[r2SCAN meta-GGA] tetragonal CaAg6Ge2 (P4/mmm): unit cell volume (Z = 1) = 171.7 Å³, volume per atom = 19.08 Å³
[DFT (PBE)] LuY(BO3)2 (P21/c): unit cell volume (20 atoms) = 241.0 Å³, volume per atom = 12.05 Å³
[PET-MAD-S 1.6 (machine-learned potential)] geikielite (MgTiO3) (R-3): unit cell volume (hexagonal axes) = 306.7 Å³, number of atoms in the cell = 30
[SevenNet-l3i5 (machine-learned potential)] monoclinic GaAlO3 (Cm): unit cell volume = 205.9 Å³, number of formula units Z = 4